Computed values

According to PBEsol+DMFT, YTiAl [P4/nmm] has a γel of 9.888 mJ/(mol K²).